Simulation summary

tetragonal ordered Cs0.5Rb0.5SrBi (space group No. 99) by r2SCAN shifted to the HSE06 gap + spin-orbit coupling => index of refraction at 589 nm for light polarized perpendicular to the c-axis 3.33, refractive index nc at 589 nm 3.20
orthorhombic SrCdGe (space group No. 62) by r²SCAN => mean Bader basin volume V_Bader of Sr 20.1 Å³, mean Bader basin volume V_Bader of Cd 24.8 Å³, mean Bader basin volume V_Bader of Ge 31.9 Å³
rhombohedral Y2Zn17 (space group No. 166) by r²SCAN => optical absorption per unit volume of a small spherical particle in water between 400 and 700 nm 8.7 μm²/μm³, optical absorption per unit volume of a small spherical particle in water between 700 and 1350 nm 4.4 μm²/μm³
orthorhombic Pt2MnIn (space group No. 59) by r²SCAN => mean atomic volume 16 Å³/atom
K6NpO6 (space group R-3) by r²SCAN => me* 7.20 mₑ
orthorhombic Sn2Si2CGe3 (space group No. 38), at 6 GPa by DFT-LDA => DOS near EF (about ±0.2 eV) 0.140 states/eV per atom
orthorhombic Ta5Zr (space group No. 65), on the lattice of Ta5Nb by r2SCAN+SOC => DOS near EF (about ±0.2 eV) 1.409 states/eV per atom
Sc4AsTe3Se (space group Cm) by PET-OMAD-S (machine-learned potential) => aggregate shear-wave velocity VS 2.687 km s⁻¹, Debye temperature derived from elastic moduli 304.1 K
orthorhombic Sr3Al2N4 (space group No. 52), at 600 K by r²SCAN => lattice thermal conductivity along the a axis within a single 100 nm grain 1.4 W/mK, b-axis lattice thermal conductivity of a single 100 nm grain 3.5 W/mK, lattice thermal conductivity κL of an individual 100 nm crystallite along the c axis 1.3 W/mK
rhombohedral Ag3Mn3VS8 (space group No. 166), +1.5% biaxial strain in the (0001) plane by HISS => theoretical electronic band gap 0.0 eV
hexagonal BaAgSb (space group No. 194), antimony interstitial by r2SCAN+rVV10 with HSE06 band edges (remark: further charges may be stable) => unpaired electron number in the q = -1 state 0.00, unpaired electron number in the q = -2 state 1
tetragonal Ca4ReN5 (space group No. 79) by r²SCAN => ΔE_hull 0.0 meV per atom, E_coh per atom 5.02 eV atom⁻¹, calculated density 5.00 g/cm³, SOC-corrected formation energy -1.029 eV atom⁻¹
CS14 (space group R-3m) by r2SCAN+D3(BJ) => theoretical minimum direct energy gap 2.796 eV
Th3P4-type Hf3N4, free holes by r2SCAN + spin-orbit coupling => (S²σ/τ)_max at T = 300 K 6.5 ×10¹⁰ W/(m K² s), (S²σ/τ)_max at T = 600 K 23 ×10¹⁰ W/(m K² s), (S²σ/τ)_max at T = 900 K 46 ×10¹⁰ W/(m K² s)
rhombohedral Sb(N3)3 (space group No. 148) by HSE => theoretical direct gap Eg^dir 3.66 eV, theoretical band gap with SOC 3.44 eV
cubic BaSrMgWO6 (space group No. 216) by r²SCAN => me* 1.20 mₑ